Simulation summary

1. Ag2PdSn in P3m1: DFT (PBEsol) volume of the conventional unit cell 71.74 Å³, number of atoms in the cell 4
2. rutile NiF2 in P42/mnm: DFT (PBEsol) volume of the conventional unit cell 65.43 Å³, number of atoms in the cell 6